{"formula": "CdHg3O4", "sg": "Pm", "case": "-2% biaxial strain in the (010) plane", "xc": "rVV10", "lowest zone-centre optic mode frequency (negative when imaginary) [cm-1]": -79.63}
{"formula": "Y3Al5", "sg": "Cmcm", "xc": "r²SCAN", "remark": "metallic, and in good metals electrons carry most of the heat", "Pugh's ductility index (B/G)": 2.25, "speed of sound (longitudinal) [km/s]": 5.46, "shear-wave speed c_s [km/s]": 2.89, "average speed of sound [km/s]": 3.23, "Θ_D [K]": 342, "glass limit of κ_lat [W/(m·K)]": 0.79}
{"formula": "PuMnCeO6", "sg": "P42nm, No. 102", "xc": "r2SCAN+U", "shortest Mn–O distance [angstrom]": 1.96, "shortest Pu–O distance [angstrom]": 2.05, "shortest Ce–O distance [angstrom]": 2.19}
{"formula": "Pd3Cs2Po4", "sg": "Fmmm, No. 69", "xc": "HSE06", "computed electronic band gap [eV]": 0.63}
{"formula": "MgCa2S3", "sg": "Immm, No. 71", "xc": "r²SCAN", "remark": "without LO-TO splitting", "ω_max(Γ) [cm-1]": 283}
{"formula": "PuAc2O6", "sg": "Pnnm, No. 58", "xc": "r2SCAN+U", "distance to the convex hull [meV atom⁻¹]": 81, "D_calc [g/cm3]": 7.31}
{"formula": "AlFeNaH6", "sg": "P312, No. 149", "xc": "r²SCAN", "shortest Fe–H distance [angstrom]": 1.58, "shortest Al–H distance [angstrom]": 1.79, "shortest Na–H distance [angstrom]": 2.20}
{"formula": "CrSbSe3", "sg": "Pnma", "case": "at 300 K", "xc": "r2SCAN+rVV10", "3rd-order/2nd-order force ratio in percent for thermal displacements with classical statistics": 18, "four-phonon percentage of the total scattering rate of heat-carrying phonons": 12, "wave-like tunneling share of κ_L in percent": 4}
{"formula": "Cu2PdLa5", "sg": "Fmmm, No. 69", "case": "neutral Cu on the Pd site, 32-site supercell", "xc": "r2SCAN+SOC", "electronic DOS in a window of about ±0.4 eV centered on the Fermi energy [states/eV per atom]": 1.169}
{"formula": "PdAsSe", "sg": "P213, No. 198", "xc": "r²SCAN", "single-crystal elastic constant C11 [GPa]": 170, "single-crystal elastic constant C12 [GPa]": 71.7, "single-crystal elastic constant C44 [GPa]": 33.8}
{"formula": "zinc-blende ZnSe", "case": "H interstitial next to Cl substituting for Se", "xc": "HSE06", "remark": "Cl_Se–H_i(+2) is lower with its parts further apart", "E_bind for Fermi level at the valence band maximum (positive if bound) [eV]": -0.45}
{"formula": "Na3B5O9·H2O", "sg": "Pca21, No. 29", "xc": "r2SCAN shifted to the HSE06 gap", "direct optical absorption onset E_onset at 1 μm⁻¹ [eV]": 7.61, "computed absorption onset energy minus bandgap [eV]": 1.05, "direct optical absorption onset E_onset at 10 μm⁻¹ [eV]": 8.44, "α_dir(589 nm) [per μm]": 0.00, "ideal PCE at 0.5 μm absorber thickness (direct transitions only) [%]": 0.0}
{"formula": "Im-3m K(100) on R-3c Al2O3(11-23)", "xc": "r2SCAN+rVV10", "minimum distance across the interface d_min [angstrom]": 2.48, "interface dipole Δ [eV]": -1.31}
{"formula": "CdSnP2 (100) [I-42d]/CaZrO3 (010) [Pnma] stack", "xc": "r2SCAN+rVV10", "interfacial work of separation [J/m2]": 0.62, "minimum distance across the interface d_min [angstrom]": 1.66, "interface dipole Δ [eV]": 1.18}
{"formula": "orthorhombic MnTmO3", "xc": "r2SCAN+U", "electron m* (∥ b) [mₑ]": 0.81, "effective electron mass in the c direction [mₑ]": 2.5, "m_e*[100] [mₑ]": 3.6}
{"formula": "In4Cu4Se5S3", "sg": "Imm2, No. 44", "xc": "WC", "remark": "doubtful: it includes the strain energy of another functional's geometry", "energy relative to the composition-weighted average of CuInS2 and CuInSe2 in their P-4m2 forms [meV atom⁻¹]": 4.925}